Calculated properties

We ran DFT (PBEsol) on the cubic Ti2Co6B(111) surface (Fm-3m, #225) (4.2 Å thick) and found that its magnetic moment per atom is 0.52 μ_B/atom.
When orthorhombic FeNi7B4 (Cmm2, #35) is calculated with OFR2, the magnetic moment per atom is 0.18 μ_B/atom.
We ran DFT (r2SCAN) on tetragonal V2Co (I4/mmm, #139) and found that its magnetic moment per atom is 0.50 μ_B/atom.
We ran r2SCAN+U on triclinic Nd4NiMn3O12 (P-1, #2) (remark: 4f moments left out) and found that its magnetic moment per atom is 0.65 μ_B/atom.
We ran DFT (r2SCAN) on orthorhombic Fe2Ir (Cmcm, #63) and found that its magnetic moment per atom is 2.34 μ_B/atom.
When hexagonal CsCu3Se3 (P6_3/mcm, #193) is calculated with r2SCAN+rVV10, the magnetic moment per atom is 0.00 μ_B/atom.
When the (001) surface of YFe4Sn6 (I-42m) (9.4 Å film) is calculated with BEEF-vdW, the magnetic moment per atom is 0.78 μ_B/atom.
We ran DFT (LDA) on cubic Ni7Si (Fm-3m, #225) and found that its magnetic moment per atom is 0.27 μ_B/atom.
When orthorhombic Mn5OsN2 (Cmmm, #65) is calculated with DFT (r2SCAN) (remark: the magnetic order is undecided), the magnetic moment per atom is 0.46 μ_B/atom.
When coulsonite (FeV2O4) is calculated with optB88-vdW, the magnetic moment per atom is 0.00 μ_B/atom. Experiment gives FeV2O4 (Fd-3m) a saturation moment per atom of 0.151 μB (spinel).
When tetragonal MnPt5Sb (P4/mmm, #123) is calculated with DFT (r2SCAN), the magnetic moment per atom is 0.66 μ_B/atom.
When Sc5CoIn4 (P4/mmm) is calculated with DFT (r2SCAN), the magnetic moment per atom is 0.02 μ_B/atom.
We ran r2SCANh on La4Ti3O12 (P31c) and found that its magnetic moment per atom is 0.00 μ_B/atom.
We ran DFT (r2SCAN) on hexagonal FeCo6Ge (P-6m2, #187) and found that its magnetic moment per atom is 1.60 μ_B/atom.
We ran DFT (r2SCAN) on trigonal Zn3Mo2N4 (P-3m1, #164) and found that its magnetic moment per atom is 0.00 μ_B/atom.
We ran DFT (r2SCAN) on Cs3OCl (P63/mmc) and found that its magnetic moment per atom is 0.00 μ_B/atom.